Simulation summary

formula, space group, theory, net magnetization [μB/atom]
triclinic Ti3O4, P1, r2SCAN+U, 0.0
orthorhombic Sc4C2As, Cmcm, r²SCAN, 0.0
tetragonal BaIrAl, P4/nmm, r²SCAN, 0.0
monoclinic NaCa2Fe2N3, Cc, HSE06, 0.0
orthorhombic NiC2N4H2, Pnnm, r²SCAN, 0.2
monoclinic CrTi2F9, C2, r2SCAN+U, 0.1
tetragonal V16Zn3Sn5, P4/mmm, r²SCAN, 0.0
orthorhombic BaPuS3, Pnma, r2SCAN+rVV10, 0.8